DFT results

Crystal & Space group & System & Theory & Result \\
\hline
Pb6O10BN (010) surface & No. 59 & outermost layer Pb, subsurface Pb and 2 O, from the bulk band edges & DFT-HSE06 & conduction band minimum below the vacuum level 2.05 eV \\
SnNi2Ti2Sb & No. 160 & - & DFT-r2SCAN & average imaginary part of the interband relative permittivity (800–2500 nm) 4.2 \\